{"formula": "CaAgAu4", "sg": "F-43m", "xc": "r2SCAN", "real part of the relative permittivity at 633 nm": -7.7, "Im(ε) at 633 nm": 11}
{"formula": "BeAl6O10", "sg": "P21/c", "xc": "BEEF-vdW", "ΔE_f [eV atom⁻¹]": -3.00, "experiment": "BeAl6O10 (phase not stated): formation enthalpy = -5624 kJ/mol (298 K)"}